First-principles data

* Nd2Rh3Ge5 (Ibam): r²SCAN electrons per atom (filled shells, Ge 4p) 2.7, band centre from the Fermi level (filled shells, Ge 4p) -3.46 eV
* Ni6Sn2P (P-62m): r²SCAN electrons per atom (filled shells, P 3p) 3.7, band centre from the Fermi level (filled shells, P 3p) -6.48 eV
* GaSe2 (Pm): r2SCAN+rVV10 electrons per atom (filled shells, Ga 4s) 1.1, band centre from the valence band top (filled shells, Ga 4s) -7.74 eV, electrons per atom (filled shells, Ga 4p) 1.7, electrons per atom (filled shells, Se 4p) 4.3, band centre from the valence band top (filled shells, Se 4p) -3.59 eV
* Ba3ZnIn2 (Cmmm): r²SCAN electrons per atom (filled shells, In 5p) 2.7, band centre from the Fermi level (filled shells, In 5p) -1.04 eV
* Hf6ZnIn5 (#65): r²SCAN electrons per atom (filled shells, In 5p) 2.4, band centre from the Fermi level (filled shells, In 5p) -3.10 eV
* Na2PbUF8 (Pmmm): r2SCAN+U electrons per atom (filled shells, U 5f) 2.6, band centre from the valence band top (filled shells, U 5f) -1.08 eV, electrons per atom (filled shells, F 2p) 5.6, band centre from the valence band top (filled shells, F 2p) -4.31 eV
* Sr6Nb7O21 (R-3): r²SCAN electrons per atom (filled shells, Nb 4d) 2.8, band centre from the Fermi level (filled shells, Nb 4d) -5.87 eV, electrons per atom (filled shells, O 2p) 5.0, band centre from the Fermi level (filled shells, O 2p) -5.78 eV
* PdPtGe2 (#31): r²SCAN electrons per atom (filled shells, Pd 4d) 9.2, band centre from the Fermi level (filled shells, Pd 4d) -4.06 eV, electrons per atom (filled shells, Pt 5d) 8.9, band centre from the Fermi level (filled shells, Pt 5d) -4.28 eV, electrons per atom (filled shells, Ge 4s) 1.5, band centre from the Fermi level (filled shells, Ge 4s) -9.19 eV
* CaMg2Zn (#63): r²SCAN electrons per atom (filled shells, Zn 3d) 10, band centre from the Fermi level (filled shells, Zn 3d) -7.27 eV
* C18H18N4NiO6 (#2): r2SCAN+rVV10 electrons per atom (filled shells, C 2p) 2.6, band centre from the valence band top (filled shells, C 2p) -5.32 eV, electrons per atom (filled shells, O 2p) 4.8, band centre from the valence band top (filled shells, O 2p) -4.40 eV
* K3ZnB5O10 (P21/c): r²SCAN electrons per atom (filled shells, K 3p) 6.0, band centre from the valence band top (filled shells, K 3p) -11.26 eV, electrons per atom (filled shells, Zn 3d) 9.9, band centre from the valence band top (filled shells, Zn 3d) -3.66 eV, electrons per atom (filled shells, B 2p) 1.1, band centre from the valence band top (filled shells, B 2p) -4.74 eV
* Ca3Al2Ge4 (#12): r²SCAN electrons per atom (filled shells, Al 3p) 2.1, band centre from the Fermi level (filled shells, Al 3p) -4.06 eV, electrons per atom (filled shells, Ge 4s) 1.5, band centre from the Fermi level (filled shells, Ge 4s) -7.99 eV, electrons per atom (filled shells, Ge 4p) 3.5, band centre from the Fermi level (filled shells, Ge 4p) -2.02 eV
* Ir4Ge5 (#11): r²SCAN electrons per atom (filled shells, Ir 5d) 8.1, band centre from the Fermi level (filled shells, Ir 5d) -3.17 eV, electrons per atom (filled shells, Ge 4s) 1.4, band centre from the Fermi level (filled shells, Ge 4s) -9.46 eV, electrons per atom (filled shells, Ge 4p) 2.6, band centre from the Fermi level (filled shells, Ge 4p) -4.52 eV
* Cu2MgSn3S8 (R-3m): r²SCAN electrons per atom (filled shells, Cu 3d) 9.7, band centre from the valence band top (filled shells, Cu 3d) -1.38 eV, electrons per atom (filled shells, Sn 5s) 1.2, band centre from the valence band top (filled shells, Sn 5s) -8.21 eV, electrons per atom (filled shells, Sn 5p) 2.0, electrons per atom (filled shells, S 3p) 4.8
* CuRuO3 (Im-3): r2SCAN+U electrons per atom (filled shells, Cu 3d) 9.4, band centre from the Fermi level (filled shells, Cu 3d) -3.79 eV, electrons per atom (filled shells, Ru 4d) 5.9, band centre from the Fermi level (filled shells, Ru 4d) -4.06 eV, electrons per atom (filled shells, O 2p) 4.9, band centre from the Fermi level (filled shells, O 2p) -4.92 eV
* InTaTeO5(TeO3) (Pca21): r²SCAN electrons per atom (filled shells, Te 5s) 1.4, band centre from the valence band top (filled shells, Te 5s) -8.67 eV, electrons per atom (filled shells, Te 5p) 1.8, band centre from the valence band top (filled shells, Te 5p) -4.85 eV, electrons per atom (filled shells, O 2p) 4.9, band centre from the valence band top (filled shells, O 2p) -3.16 eV
* C9H12O8Zn (#2): r2SCAN+rVV10 electrons per atom (filled shells, Zn 3d) 10, band centre from the valence band top (filled shells, Zn 3d) -4.59 eV, electrons per atom (filled shells, H 1s) 0.5, band centre from the valence band top (filled shells, H 1s) -6.35 eV, electrons per atom (filled shells, C 2p) 2.6, band centre from the valence band top (filled shells, C 2p) -5.18 eV
* CaSc3Se4 (#65): r²SCAN electrons per atom (filled shells, Sc 3d) 1.9, band centre from the Fermi level (filled shells, Sc 3d) -3.18 eV, electrons per atom (filled shells, Se 4p) 4.9, band centre from the Fermi level (filled shells, Se 4p) -5.05 eV
* MgRu2Ge (Cmcm): r²SCAN electrons per atom (filled shells, Ru 4d) 7.6, band centre from the Fermi level (filled shells, Ru 4d) -2.21 eV, electrons per atom (filled shells, Ge 4s) 1.4, band centre from the Fermi level (filled shells, Ge 4s) -9.47 eV, electrons per atom (filled shells, Ge 4p) 2.8, band centre from the Fermi level (filled shells, Ge 4p) -4.16 eV
* RbEu3F10 (Fm-3m): r²SCAN electrons per atom (filled shells, Rb 4p) 5.9, band centre from the valence band top (filled shells, Rb 4p) -7.58 eV, electrons per atom (filled shells, Eu 5d) 0.9, band centre from the valence band top (filled shells, Eu 5d) -3.26 eV, electrons per atom (filled shells, Eu 4f) 6.1, band centre from the valence band top (filled shells, Eu 4f) -0.56 eV
* apatite-type Pb5(PO4)3F: r²SCAN electrons per atom (filled shells, Pb 6s) 1.9, band centre from the valence band top (filled shells, Pb 6s) -4.95 eV, electrons per atom (filled shells, Pb 6p) 0.8, band centre from the valence band top (filled shells, Pb 6p) -3.61 eV, electrons per atom (filled shells, P 3p) 1.0, band centre from the valence band top (filled shells, P 3p) -5.04 eV
* CeGa2 (P6/mmm): r²SCAN electrons per atom (filled shells, Ga 4p) 2.2, band centre from the Fermi level (filled shells, Ga 4p) -2.32 eV
* Ni(ClO4)2 (nickel(II) perchlorate) (#148): r2SCAN+rVV10 electrons per atom (filled shells, Ni 3d) 8.2, band centre from the valence band top (filled shells, Ni 3d) -1.40 eV, electrons per atom (filled shells, Cl 3p) 1.4, band centre from the valence band top (filled shells, Cl 3p) -8.03 eV, electrons per atom (filled shells, O 2p) 4.7, band centre from the valence band top (filled shells, O 2p) -3.54 eV
* LaPd2Al2 (#129): r²SCAN electrons per atom (filled shells, Al 3p) 2.0, band centre from the Fermi level (filled shells, Al 3p) -2.62 eV